NH4PbI3 (Pnma) was studied in r2SCAN+rVV10, where its hole mass (along b) equals 1.2 m_e, its hole mass (along c) equals 1.3 m_e and its hole mass (along a) equals 1.3 m_e.

Within r²SCAN, Ag5(PO4)Te (P4/nmm) is found to have a hole mass (in the ab plane) of 0.39 m_e and a hole mass (along c) of 1.6 m_e.

Within r²SCAN, Ba2CaUO6 (C2/m) is found to have a hole mass (at 12° from the normal to the bc plane) of 2.1 m_e, a hole mass (along b) of 3.5 m_e and a hole mass (at 12° from c) of 3.9 m_e.

silver ferrite (C2/c) was studied in r2SCAN+U, where its hole mass (at 9° from the normal to the ab plane) equals 0.97 m_e, its hole mass (at 9° from a) equals 4.2 m_e and its hole mass (along b) equals 4.3 m_e.